First-principles data

CAM-B3LYP+SOC predicts that Ge5SSe2Te2 (space group I4mm) has a unit cell volume (20 atoms) of 522.5 Å³.